[optB88-vdW] double perovskite Cl₆Cs₂FeNa (space group Fm-3m): conventional cell volume (40 atoms) = 1097 Å³
[GGA-PBEsol] tetragonal Nb₃Pt₄Ta₅ (space group I4mm): conventional cell volume = 403.5 Å³, number of formula units Z = 2
[MACE-MPA-0 (machine-learned potential)] tetragonal Au₅Cu₃ (space group I4mm): conventional cell volume = 254.9 Å³, number of atoms in the cell = 16, volume per atom = 15.93 Å³
[GGA-PBE] orthorhombic As₃Ga₃InP (space group Pmm2): conventional cell volume (8 atoms) = 195.3 Å³
[r2SCAN+rVV10] AgCuHgSiS4 (space group I-4): conventional cell volume (Z = 2) = 326.1 Å³
[N12] monoclinic Co₂Fe₃ (space group C2/m): conventional cell volume = 109.7 Å³, number of atoms in the cell = 10
[GGA-PBE] monoclinic In₄P₃Sb (space group Cm): conventional cell volume = 465.0 Å³, number of formula units Z = 2, volume per atom = 29.06 Å³
[r2SCAN+rVV10] Ba2NiP (space group Imm2): conventional cell volume (8 atoms) = 287.1 Å³
[r²SCAN] cubic DyH₂ (space group Fm-3m): conventional cell volume (Z = 4) = 139.0 Å³, volume per atom = 11.58 Å³
[MACE-MPA-0 (machine-learned potential)] tetragonal KNa₂RbS₂ (space group P4mm): conventional cell volume (6 atoms) = 165.4 Å³, volume per atom = 27.57 Å³
[N12] tetragonal AgFSeSn (space group P4/nmm): conventional cell volume = 150.7 Å³, number of formula units Z = 2
[GGA-PBE] monoclinic AgInSe₄Zn₂ (space group Cm): conventional cell volume (Z = 2) = 418.9 Å³, volume per atom = 26.18 Å³
[HSE] monoclinic Fe₃Pt₂Si₂ (space group C2/m) (remark: doubtful: it relaxed to a cell whose proportions differ from the given one's by over 8%): conventional cell volume (Z = 2) = 188.4 Å³
[r²SCAN] tetragonal Pt₂RhSc (space group P4/mmm): conventional cell volume (Z = 1) = 61.56 Å³
[r²SCAN] tetragonal F₆KRb₂Rh (space group I4/m): conventional cell volume = 351.2 Å³, number of formula units Z = 2, volume per atom = 17.56 Å³
[r²SCAN] MnCoP2 (space group Pmc21): conventional cell volume = 93.44 Å³, number of atoms in the cell = 8, volume per atom = 11.68 Å³
[r2SCAN+U] Mn2TiO4 (space group P4322): conventional cell volume (Z = 4) = 326.8 Å³, volume per atom = 11.67 Å³
[r²SCAN] tetragonal NiV₂W (space group P4/mmm): conventional cell volume = 52.91 Å³, number of atoms in the cell = 4, volume per atom = 13.23 Å³
[r2SCAN+U] rhombohedral Cl₆GaK₂Np (space group R3): conventional cell volume (hexagonal axes) = 991.8 Å³, number of atoms in the cell = 30
[LDA] rhombohedral AlLiO₂ (space group R3m): conventional cell volume (hexagonal axes, Z = 3) = 118.4 Å³
[GGA-PBEsol] orthorhombic Ba₂CoCuN₂ (space group Pmmm): conventional cell volume = 110.1 Å³, number of formula units Z = 1, volume per atom = 18.36 Å³
[rigid-ion Morse (force field)] ZrGeO4 (space group P-4m2): conventional cell volume = 65.36 Å³, number of formula units Z = 1
[GGA-PBEsol] tetragonal Cu₂HfZn (space group P4/mmm): conventional cell volume (Z = 1) = 57.07 Å³, volume per atom = 14.27 Å³
[r²SCAN] tetragonal Sb₂Ti₃Zr (space group P4/mmm): conventional cell volume (12 atoms) = 238.6 Å³